ZnHgS2 (Pmn21), -1.5% biaxial strain in the (001) plane | PBEsol | strain-induced change in total energy 2.132 meV/atom | average in-plane stress (tensile positive) -0.809 GPa
HgPbSTe (No. 8) | r²SCAN (remark: doubtful) | direction-averaged optical dielectric constant 14.56 | n∞ (orientational average) 3.815
PbSnSSe (R-3m), -3% biaxial strain in the (0001) plane | r²SCAN | strain-induced change in total energy 12.64 meV/atom | average in-plane stress (tensile positive) -2.523 GPa
Cu₆AlSi (copper aluminum silicide) (No. 25) | r²SCAN | DOS at EF 0.27 per eV per atom
TiO (P-62m), -2.4% biaxial strain in the (10-10) plane | HSE06 | lowest Γ-point phonon frequency excluding acoustic modes (imaginary reported as negative) 268.8 1/cm
CoMn₄O₈ (cobalt manganese oxide) (No. 12), (001)-oriented surface, top layer half a layer of Mn, then 4 O | r²SCAN | displacement of surface manganese atoms away from the middle of the slab -0.17 Å
Ta₂Ni₉Cu intermetallic (No. 123) | r²SCAN | G-modulus 99.8 GPa | Young modulus 261 GPa | lateral contraction ratio ν 0.31 | density 11.4 g/cm³ | bulk modulus of elasticity 228 GPa
2D heterostructure BiOBr/SnS₂ | r2SCAN+rVV10 | E_bind 11.6 meV/Å^2 | van der Waals gap 3.41 Å | interfacial dipole -0.0541 eV
AsBe₂P₃Sn₂ (No. 5), for T = 300 K | r²SCAN | Λ_median of heat-carrying phonons 400 nm | median vg (heat carriers) 2.9 km s⁻¹ | median heat-carrier lifetime 130 ps
Sr₃AgSn₂ intermetallic (No. 62) | r²SCAN | DOS at EF 0.76 per eV per atom
Ag₂AlBS₄ (No. 82), aluminum vacancy (VAl) | r2SCAN with HSE06 band edges | N_unpaired (q = +1) 0.00 | N_unpaired (q = 0) 1 | N_unpaired (q = -1) 0.00 | N_unpaired (q = -2) 1 | N_unpaired (q = -3) 0.00
TaW₃Ni₂ intermetallic (No. 65) | PBEsol | bulk modulus B0 273 GPa
CdHfBr₆ (cadmium hafnium bromide) (No. 163) | HSE06 | computed bandgap energy 4.01 eV
RbAgSe₄ (rubidium silver selenide) (No. 19), interstitial hydrogen atom (Hᵢ) | r2SCAN+rVV10 with HSE06 band edges | N_unpaired (q = +1) 0.00 | N_unpaired (q = 0) 1 | N_unpaired (q = -1) 0.00
AcAt₃ (No. 176) | r²SCAN | mh* (harmonic average over directions) 0.593 m₀
AlNaSTe (No. 24) | TASK | computed bandgap energy 4.42 eV
TaCoP (tantalum cobalt phosphide) (No. 62) | r²SCAN | magnitude of the Co spin magnetic moment with spin-orbit coupling 0.72 μB | total spin moment M_spin with spin–orbit coupling (SOC) 0.74 μB per formula unit
CO₃Po (No. 160) | HSE06 with spin-orbit coupling | conduction-band-edge spin splitting calculated with HSE06 172 meV | bandgap calculated using HSE06 with SOC 2.33 eV | HSE06 spin splitting at the valence band maximum 0.000 meV | linear spin-splitting coefficient at the valence band maximum (HSE06) 0.01 eV Å | offset of the smallest direct gap above the band gap from the HSE06 hybrid functional with spin-orbit interaction 0.86 eV | HSE06 VBM valley splitting 0.000 meV
Ni₃ZnN (nickel zinc nitride) (No. 63) | r²SCAN | density 8.31 g/cm³ | formation energy ΔEcp relative to the most competing phases 93 meV/atom | cohesive energy per atom 4.12 eV/atom | D(EF) 0.34 per eV per atom
LiTlS (lithium thallium sulfide) (No. 166) | HSE06 | HSE06 mean in-plane hole mass 1.21 m₀
IrCoPt intermetallic (No. 107), substitutional nickel impurity at the iridium site (NiIr), site fraction 1/18 | r2SCAN+rVV10 | DOS near EF (about ±0.4 eV) 1.000 states/eV per atom | spin polarization P close to the Fermi level -1.95 % | maximum atom-resolved spin moment 2.123 μB
Li₅CuS₃ (lithium copper sulfide) (No. 15) | r2SCAN shifted to the HSE06 gap | photon energy at which the direct absorption coefficient reaches 1 μm⁻¹ 3.52 eV | computed offset of the absorption onset above the band gap 0.06 eV | photon energy at which the direct absorption coefficient reaches 10 μm⁻¹ 3.96 eV | direct contribution to the absorption coefficient at 589 nm 0.00 per μm | ideal PCE at 0.5 μm absorber thickness (direct transitions only) 1.2 %
Ba₁₃In₁₄OSe₁₂ (No. 8), (010)-oriented surface | RPBE (remark: relaxed again to a volume 8% larger than its try's) | ΔE_H (RPBE) 0.64 eV
Ca₆HfO₈ (calcium hafnium oxide) (No. 225), substitutional cobalt impurity at the hafnium site (CoHf) | r2SCAN with HSE06 band edges (remark: further charges may be stable) | free-to-bound emission linewidth at 300 K (electron capture in charge state 0) 0.58 eV
SrBi₂OsO₈ (strontium bismuth osmium oxide) (No. 65) | HSE06 | computed minimum direct band gap 0.75 eV | computed energy gap including spin-orbit interaction 0.51 eV | computed smallest direct gap including spin–orbit coupling (SOC) 0.72 eV
Mn₂FeCo intermetallic (No. 216) | r²SCAN | σ_abs/V for a small spherical nanoparticle in water at λ = 400–700 nm 10 μm²/μm³ | σ_abs/V for a small spherical nanoparticle in water at λ = 700–1350 nm 6.4 μm²/μm³
CuMnS4 (P21/c) | r²SCAN | maximum atomic magnetic moment μ_max 4.11 μB | magnetisation μ0M 0.47 T | absolute spin polarisation at the Fermi level 70 % | energy change from FM to the most stable non-FM ordering 19 meV per magnetic atom
AgTe₂ (silver telluride) (No. 205) | r2SCAN+rVV10 | bulk modulus B0 50 GPa
Y₃ScS₄ (yttrium scandium sulfide) (No. 221) | PBEsol | formation energy from the elements -2.08 eV/atom
MnCu₃Au₃ intermetallic (No. 176) | r²SCAN | Mn 3d contribution to N(EF) in states per eV per Mn atom 0.31 | Cu 3d contribution to N(EF) in states per eV per Cu atom 0.084 | Au 5d contribution to N(EF) in states per eV per Au atom 0.078
GaAl3O6 (P-1), interstitial Al | r2SCAN with HSE06 band edges (remark: further charges may be stable) | (+3/+1) level relative to the valence band maximum 3.92 eV | (+3/+1) level's depth below the conduction band minimum 1.84 eV
FeLi₂O₈P₂Zn (No. 11) | r2SCAN+U | P–O nearest-neighbor distance 1.52 Å | Zn–O nearest-neighbor distance 2.04 Å | Fe–O nearest-neighbor distance 2.05 Å | Li–O nearest-neighbor distance 2.08 Å